cubic LaMgNi$_{4}$ (F$\bar{4}$3m) by r²SCAN -> volume of the conventional unit cell (24 atoms) 355.0 Å³
Al4P2AsSb (Pmm2) by GFN1-xTB (tight binding) -> volume of the conventional unit cell (8 atoms) 177.6 Å³
orthorhombic Sr$_{2}$Ru$_{4}$Si$_{2}$AsP (Amm2) by HISS -> volume of the conventional unit cell 361.1 Å³, number of atoms in the cell 20
trigonal Mo$_{3}$Nb$_{3}$Al$_{2}$C$_{4}$ (P$\bar{3}$m1) by PET-MAD-S 1.6 (machine-learned potential) -> volume of the conventional unit cell 155.7 Å³, number of formula units Z 1, volume per atom 12.98 Å³
Sc6As2PSe3 (C2/m) by AM05 -> volume of the conventional unit cell (Z = 2) 469.1 Å³, volume per atom 19.55 Å³
monoclinic CuAu$_{2}$V$_{3}$O$_{12}$ (C2/c) by r²SCAN+U -> volume of the conventional unit cell (Z = 4) 1103 Å³
double perovskite LiLa$_{2}$ReO$_{6}$ by HSE -> volume of the conventional unit cell 250.8 Å³, number of atoms in the cell 20
TiW2C3 (R-3m) by r²SCAN -> volume of the conventional unit cell (hexagonal axes, 18 atoms) 182.5 Å³, volume per atom 10.14 Å³
Fe2Ga2S5 (P-3m1) by BEEF-vdW (remark: not the ground state) -> volume of the conventional unit cell 180.1 Å³, number of formula units Z 1
monoclinic Na$_{2}$YScSeS$_{3}$ (Pm) by GGA-PBEsol -> volume of the conventional unit cell (8 atoms) 172.7 Å³
rhombohedral La$_{2}$Pt$_{15}$Ag$_{2}$ (R$\bar{3}$m) by r²SCAN -> volume of the conventional unit cell (hexagonal axes, 57 atoms) 1006 Å³, volume per atom 17.65 Å³
hexagonal Hf$_{3}$PdNiCuAl$_{3}$ (P$\bar{6}$) by BEEF-vdW -> volume of the conventional unit cell (Z = 1) 149.7 Å³